Simulation summary

Q: What does r²SCAN+rVV10 give for trigonal FeOs2O8 [P-3]?
A: The volume per atom is 14.6 Å³/atom.

Q: What does r2SCAN give for rhombohedral Sc2PTe [R-3m]?
A: The volume per atom is 21.9 Å³/atom.

Task: estimate the MACE-MPA-0 (machine-learned potential) result for trigonal TiVS2 [P312].
Answer: volume per atom 14.0 Å³/atom

Q: What does BEEF-vdW give for Y3AuAg2 [P-3m1]?
A: The volume per atom is 24.2 Å³/atom.

Task: estimate the r²SCAN+rVV10 result for rhombohedral Rb4Ce3UTe8 [R-3m].
Answer: volume per atom 39.6 Å³/atom

Task: estimate the PET-MAD-S 1.6 (machine-learned potential) result for monoclinic V10NbW [C2/m] (Immm-type ordering).
Answer: volume per atom 14.2 Å³/atom

Q: What does PBEsol give for rhombohedral Ta5Ge2C3 [R-3m]?
A: The volume per atom is 13.3 Å³/atom.

Q: What does PET-OMat-S (machine-learned potential) give for In2B4PSb5 [Cm]?
A: The volume per atom is 22.0 Å³/atom.